CsLuHf₂O₆ (P3̄1m) was studied in r2SCAN+rVV10, where its unit cell volume (10 atoms) equals 195.2 Å³.

beta-Y₂Si₂O₇ (C2/m) was studied in SevenNet-0 (machine-learned potential), where its unit cell volume equals 295.7 Å³ and its number of atoms in the cell equals 22.